Calculations on the (100) surface of CaCrO4 [I41/amd] with r2SCAN+rVV10 yield a surface semilocal electron affinity of 5.31 eV and a surface semilocal ionisation energy of 7.88 eV.